DFT-r2SCAN gives Al6Co5Ru in Cmmm, no. 65 (remark: metallic, and in good metals electrons carry most of the heat) a B/G of 1.41, a compressional wave velocity of 7.31 km s⁻¹, a shear wave velocity of 4.41 km s⁻¹, an average acoustic velocity of 4.88 km s⁻¹, a θ_D of 640 K and an amorphous limit of the lattice thermal conductivity of 1.7 W m-1 K-1.
r2SCAN+U gives Ge2O6V in P21/c, no. 14 a shear modulus G of 52.8 GPa, a Young's modulus (Y) of 125 GPa, a negative ratio of transverse to axial strain of 0.18, a mass density of 4.34 g/cm3, an inverse volume compressibility of 63.4 GPa and a universal anisotropy factor A_U of 0.34.
DFT-r2SCAN gives AlCl4O2W in C2/m, no. 12 a bulk modulus B of 34 GPa.
r2SCAN with HSE06 band edges gives substitutional aluminum on the silicon site in La2O9SiTi2 in C2/m, no. 12 (defect formation energy minimized over growth conditions) a ΔE_f(q = 0) with the Fermi energy at the VBM of 2.16 eV and a ΔE_f(q = -1) with the Fermi energy at the VBM of 3.10 eV.
DFT-r2SCAN predicts that CaP2O6 in P21/c has an average Bader volume of Ca of 12.4 Å³, an average Bader volume of P of 2.8 Å³ and an average Bader volume of O of 16.0 Å³.
DFT-r2SCAN predicts that Co substituting for Fe in FeSi in Pm-3m (1 in 16) has a N(E) within ~0.4 eV of E_F of 0.228 states/eV per atom, a spin polarisation of the electronic states near the Fermi level of 36.77 %, a net magnetic moment of the simulation cell (spin only) of 1.711 Bohr magnetons and a largest local spin magnetic moment μ_spin of 0.930 Bohr magnetons.
HSE06 with spin–orbit coupling predicts that SSeY in Immm, no. 71 has an intrinsic S at 600 K of -776 μV/K and an intrinsic S at 900 K of -549 μV/K.
r2SCAN+rVV10 gives a dilute Al solute in BaAs3 in C2/m (remark: it replaces As; with a chemical potential of -0.2 eV for the replaced atom) a heat of solution with respect to the pure elemental solute of 0.18 eV.
DFT-r2SCAN predicts that MoTiVZn in P4mm, no. 99 has a net spin moment of 0.00 μB/atom.
DFT-r2SCAN predicts that Ba2O6ScSn in Fm-3m, no. 225 has an imaginary part of the interband dielectric function at 3 eV of 0.02 and an imaginary part of the interband dielectric function at 5 eV of 0.00.
r2SCAN+rVV10 predicts that Bi2La6SeTe3 in C2/m, no. 12 has a N(E_F) with SOC of 0.44 per eV per atom.
r2SCAN+rVV10 gives RbTlCeCl6 in P-31c a shortest Ce–Cl bond length of 2.63 Å, a shortest Tl–Cl bond length of 3.16 Å and a shortest Rb–Cl bond length of 3.28 Å.
DFT-r2SCAN gives Sr2CaPd2Pt7 in R-3m a DOS at E_F of 0.56 per eV per atom.
DFT-r2SCAN gives Al16O31Zn8 in R3m, no. 160 a net spin moment of 0.00 μB/atom.
r2SCAN+rVV10 gives Br8Cd2Pd in C2/m, no. 12 a main component V_zz of the EFG tensor at Cd of 8.58 ×10²¹ V/m² and a cadmium electric field gradient (EFG) asymmetry parameter of 0.22.
r2SCAN+rVV10 gives Rb2PtPo2 in Immm a hole effective mass along b of 0.42 m_e, an effective mass of holes in the a direction of 1.0 m_e and a hole eff. mass (c direction) of 15 m_e.
r2SCAN+rVV10 gives FeNbTe3 in P21/m, no. 11 (temp. 300 K) a wavenumber below which modes carry 50% of the heat in a polycrystal with 100 nm grains of 48 cm⁻¹ and a wavenumber below which modes carry 90% of the heat in a polycrystal with 100 nm grains of 88 cm⁻¹.
DFT-r2SCAN gives CuAl2-type NiZr2 a median phonon energy weighted by contribution to the resistivity at 77 K of 12 meV.
In the lab, unstrained AlP (sphalerite, F-43m) shows a band gap of 2.5 eV (298 K). DFT-r2SCAN predicts that AlP in P42/mnm (+1% biaxial strain in the (100) plane) has a calculated energy gap of 2.05 eV.
DFT-HSE06 predicts that the Ca2O6PtRh (001) surface in C2/m, no. 12 (O termination above Rh, from the bulk band edges) has a surface IP of 6.84 eV.
DFT-r2SCAN gives GeYZn in P63/mmc, no. 194 an ω_p of 2.7 eV, an rms Fermi velocity of 0.57 ×10⁶ m/s, a DOS at E_F summed over both spin channels of 0.17 per eV per atom, an electron–phonon coupling constant λ of 0.19, an electron-phonon coupling parameter for transport of 0.19 and a λ_tr-weighted median phonon energy of 16 meV.
DFT-r2SCAN gives AgRhZr4 in P4/mmm, no. 123 a mass density of 7.83 g/cm3, a ΔE vs. competing phases of -3 meV/atom, an E_coh of 5.53 eV/atom and a N(E_F) of 0.60 per eV per atom.
r2SCAN+rVV10 gives Cu3Se2Te2V in Cmm2, no. 35 a calculated energy gap of 0.68 eV.
DFT-r2SCAN gives the AgNiPt2 (10-11) surface in R-3m, no. 166 (half a layer of Ni termination above Pt) a mean in-plane tensile surface stress of 1.9 N/m.